| crystal | space group | method | magnetization M [μ_B/atom] |
|---|---|---|---|
| TiMo2S4 | C2/m | DFT-r2SCAN | 0.00 |